Calculated properties

Formula	Symmetry	Theory	Result
B2NSb	R3m	r2SCAN meta-GGA	cell volume per atom 12 Å³/atom
pyrochlore Y2Mn2O7	-	PBEsol+U	ε_inf 7.66; lattice contribution to the permittivity ε_latt 12.0; refractive index (RI) 2.77; Δn 0.000; electronic zero-frequency reflectivity R(0) 0.220; electronic polarizability 19.9 Å³ per formula unit